{"compound": "Ir3Zn2Si", "space_group": "Cmmm", "method": "r2SCAN meta-GGA", "unit-cell volume [Å³]": 317.5, "number of atoms in the cell": 24, "volume per atom [Å³]": 13.23}
{"compound": "CaZn3O4", "space_group": "Amm2", "method": "DFT-LDA", "unit-cell volume (Z = 2) [Å³]": 209.6}
{"compound": "B2 NiMn", "space_group": "Pm-3m, No. 221", "method": "PET-OMat-S (machine-learned potential)", "remark": "not the ground state", "unit-cell volume (2 atoms) [Å³]": 24.71}
{"compound": "HfCr₂CN₂", "space_group": "I4/mmm, No. 139", "method": "GGA-PBE", "remark": "not the ground state", "unit-cell volume (12 atoms) [Å³]": 123.8}
{"compound": "AuInS2", "space_group": "P42/m", "method": "GGA-PBEsol", "remark": "doubtful: it relaxed to a cell whose proportions differ from the given one's by over 8%", "unit-cell volume [Å³]": 230.7, "number of formula units Z": 2}
{"compound": "Al₃LaMg₄", "space_group": "P4/mmm, No. 123", "method": "PET-MAD-S 1.6 (machine-learned potential)", "unit-cell volume (8 atoms) [Å³]": 191.3}
{"compound": "Au₂Se", "space_group": "P-3m1, No. 164", "method": "GGA-PBEsol", "unit-cell volume (3 atoms) [Å³]": 58.39}
{"compound": "tetragonal strontium carbide", "method": "GGA-PBEsol", "unit-cell volume [Å³]": 110.8, "number of formula units Z": 2}